Calculated properties

| compound | symmetry | system | theory | lowest plasmon energy for the most conductive or the average polarisation [eV] |
|---|---|---|---|---|
| tetragonal HfTe | P4/nmm | wavelength: 633, thickness: 10 | r2SCAN+D4, for the best-conducting or the mean polarisation | 18.52 |
| CaNiGe2 | Cmcm | - | r2SCAN, for the best-conducting or the mean polarisation | 15.50 |
| In13N3 | R3m | wavelength: 633, thickness: 10 | r2SCAN+rVV10, for the best-conducting or the mean polarisation | 12.77 |
| YNiSi2 | Cmcm | wavelength: 633, thickness: 10 | PBEsol, for the best-conducting or the mean polarisation | 16.56 |